First-principles data

## Hf2PdGa (Amm2)
DFT (r2SCAN) results
mean interband ε2 from 800 to 2500 nm: 36

## Ba2YS3 (C2/m)
r2SCAN+rVV10 results
mean interband ε2 from 800 to 2500 nm: 1.7

## Pr2Al3Ge4 (Cmce)
DFT (r2SCAN) results
mean interband ε2 from 800 to 2500 nm: 43

## TaNi2B4 (Immm)
DFT (r2SCAN) results
mean interband ε2 from 800 to 2500 nm: 23

## Sc3Ru2PdSn3 (P-62m)
DFT (r2SCAN) results
mean interband ε2 from 800 to 2500 nm: 22

## Ca2Au9Ga3 (C222)
DFT (r2SCAN) results
mean interband ε2 from 800 to 2500 nm: 62

## Sc3NiB7 (Cmcm)
DFT (r2SCAN) results
mean interband ε2 from 800 to 2500 nm: 33

## CrNb2Se4 (C2/m)
DFT (r2SCAN) results
mean interband ε2 from 800 to 2500 nm: 14

## CoNi2Al3 (P4/mmm)
DFT (r2SCAN) results
mean interband ε2 from 800 to 2500 nm: 10

## MgFe6Sn6 (P6/mmm)
DFT (r2SCAN) results
mean interband ε2 from 800 to 2500 nm: 40

## Sc3GaO (C2/m)
DFT (r2SCAN) results
mean interband ε2 from 800 to 2500 nm: 26

## ZrOsP (P-62m)
DFT (r2SCAN) results
mean interband ε2 from 800 to 2500 nm: 28

## Pd5Zn2 (C2/c)
DFT (r2SCAN) results
mean interband ε2 from 800 to 2500 nm: 47

## ordered LaTe0.75S0.25 (R-3m)
r2SCAN+rVV10 results
mean interband ε2 from 800 to 2500 nm: 20

## CaAu7Zn5 (Imm2)
DFT (r2SCAN) results
mean interband ε2 from 800 to 2500 nm: 58

## Ru3PtGa4 (Pmmm)
DFT (r2SCAN) results
mean interband ε2 from 800 to 2500 nm: 22